Computed values

compound & symmetry & system & functional & remark & result \\
\hline
KHg & P-1 & (10-1) surface & DFT-r2SCAN & - & work function φ 1.91 eV \\
Pt$_2$PdSrO$_6$ & Cmmm, orthorhombic & conduction-band electrons & HSE06 with spin–orbit coupling & - & Seebeck coefficient (1e+18 cm⁻³ doping, 600 K) -643 μV K⁻¹; Seebeck coefficient (1e+19 cm⁻³ doping, 600 K) -445 μV K⁻¹; Seebeck coefficient (1e+20 cm⁻³ doping, 600 K) -252 μV K⁻¹; Seebeck coefficient (1e+21 cm⁻³ doping, 600 K) -101 μV K⁻¹ \\
ZrHf$_3$O$_8$ & P$\bar{4}$m2, tetragonal & -0.75% isotropic strain within the (100) plane & DFT (LDA) & - & strain energy per atom 1.396 meV per atom; mean biaxial stress (tension positive) -2.809 GPa \\
Cs2Sb2OF10 & P2/c & - & DFT-HSE06 & - & computed smallest direct band-gap energy E$_g$,dir 6.39 eV; computed E$_g$^SOC 6.36 eV; computed smallest same-k valence-to-conduction gap with SOC 6.39 eV \\
In$_4$As$_3$P & Pmm2, orthorhombic & $\mathrm{P_{In}}$ defect, 1a (0, 0, 0) & DD-RSH-CAM & - & trap level E$_t$ − E$_v$ (2+/+) 0.69 eV; trap depth E$_c$ − E$_t$ (2+/+) 0.02 eV; trap level E$_t$ − E$_v$ (+/0) 0.70 eV; trap depth E$_c$ − E$_t$ (+/0) 0.00 eV \\
Rh2PdPt9 & P4/mmm & - & DFT-r2SCAN & - & magnetic moment per atom 0.53 μB/atom \\
Al$_7$Cu$_2$Hf$_3$ & R$\bar{3}$m, rhombohedral & - & DFT-r2SCAN & - & g(E$_F$) 0.39 per eV per atom \\
PdCoO$_2$ on a diamond(100) substrate & - & - & r²SCAN with HSE06 band edges & this method failed its lab check & n-type SBH 3.21 eV; p-type SBH 2.09 eV \\
Tl$_3$AuLi$_4$ & P4/mmm, tetragonal & - & DFT-r2SCAN & - & Au 5d PDOS at E$_F$ (states/eV/Au atom) 0.049; Tl 6s PDOS at E$_F$ (states/eV/Tl atom) 0.077; Tl 6p PDOS at E$_F$ (states/eV/Tl atom) 0.56 \\
Sn$_2$AuLi$_2$ & I4$_1$/amd, tetragonal & - & DFT-r2SCAN & metallic, and in good metals electrons carry most of the heat & ratio of bulk to shear moduli (K/G) 2.26; compressional wave velocity 3.49 km s⁻¹; shear sound velocity 1.84 km s⁻¹; mean sound speed 2.05 km s⁻¹; θ$_{Debye}$ 223 K; glass limit of κ$_{lat}$ 0.53 W/mK \\
GaAuTe & P2$_1$/c, monoclinic & - & r²SCAN+rVV10 & - & electron effective mass along b 0.11 mₑ; electron effective mass along a direction 3° from [100] 0.12 mₑ; electron effective mass m$_e$* at 3° from the (001) normal 0.58 mₑ \\
amorphous B40H31N29 at 2.009 g/cm³ & - & - & r²SCAN+rVV10 & a learned potential made the glass & electronic dielectric constant 4.00; static permittivity ε$_s$ 5.95 \\
Zn$_3$Au$_5$ & P4/mmm, tetragonal & +1.5% isotropic strain within the (001) plane & r²SCAN+D4 & - & density of states within about 0.2 eV of the Fermi energy 0.225 states/eV per atom; strain energy per atom 2.155 meV per atom; mean biaxial stress (tension positive) 1.655 GPa \\
Sr2ZnO3 & P-3m1 & on the lattice of Ca2ZnO3 & DD-r²SCANH & - & computed band gap E$_g$ 5.68 eV \\
SrFeSn3 & I4mm & - & DFT-PBEsol & - & density of states within about 0.2 eV of the Fermi energy 0.704 states/eV per atom; degree of spin polarisation around E$_F$ -46.50 %; largest local magnetic moment (spin contribution) 1.421 μB \\
AgBi3O2(PO4)2 & P1 & Sr on Ag's site, in equilibrium with the phases into which the crystal would decompose & r²SCAN with HSE06 band edges & - & formation energy (charge +1, Fermi level at VBM) 0.19 eV; formation energy (charge 0, Fermi level at VBM) 2.99 eV; formation energy (charge -1, Fermi level at VBM) 6.32 eV \\
Sr$_3$BaF$_8$ & Pm$\bar{3}$m, cubic & - & r²SCAN with spin–orbit coupling & - & spin-splitting energy ΔE (VB) 0.00 meV; linear-in-k valence-band spin-splitting parameter 0.00 eV Å; CB spin splitting 0.00 meV; SOC-induced spin-splitting parameter α (conduction band) 0.00 eV Å \\
TiHfSi$_4$ & Amm2, orthorhombic & - & DFT-r2SCAN & - & computed band gap E$_g$ 0.00 eV \\
GaCoMoC & P6$_3$mc, hexagonal & - & vdW-DF3-opt1 & - & computed band gap E$_g$ 0.00 eV \\
Cr$_3$WV$_4$ & Pmmm, orthorhombic & - & DFT-r2SCAN & - & electric field gradient V$_{zz}$ at W 5.69 ×10²¹ V/m²; electric field gradient asymmetry η at the tungsten nucleus 0.15 \\
Sn$_2$ZnBeAs$_4$ & I$\bar{4}$, tetragonal & conduction-band electrons & r²SCAN with spin–orbit coupling & The undoped crystal's own electrons and holes change the coefficient by 10 μV/K or more up to 10¹⁸ per cm³ at 900 K, and the second set's often at heavier doping and lower temperature too. Those values hang on the gap, and on giving electrons and holes the same relaxation time. r2SCAN usually makes a gap too narrow. HSE06 gives these bands a gap of 1.09 eV & largest ratio of power factor to scattering time at 300 K 12 ×10¹⁰ W/(m K² s); largest ratio of power factor to scattering time at 600 K 44 ×10¹⁰ W/(m K² s); largest ratio of power factor to scattering time at 900 K 82 ×10¹⁰ W/(m K² s) \\
C14H10BrNO2 & Cc & - & r²SCAN+rVV10 & - & energy separation ΔE to the next valence band 0.00 eV \\
Ir$_4$ZrSc$_3$ & R$\bar{3}$m, rhombohedral & - & DFT-r2SCAN & - & interband imaginary permittivity ε″ at 0.5 eV 64; interband imaginary permittivity ε″ at 0.75 eV 38; interband imaginary permittivity ε″ at 1 eV 26; interband imaginary permittivity ε″ at 1.25 eV 27; interband imaginary permittivity ε″ at 1.5 eV 25; interband imaginary permittivity ε″ at 2 eV 12 \\
Ba3Sc2O5S & P4/mmm & - & DFT-r2SCAN & without LO-TO splitting & maximum zone-center phonon frequency (no LO-TO splitting) 714 cm⁻¹ \\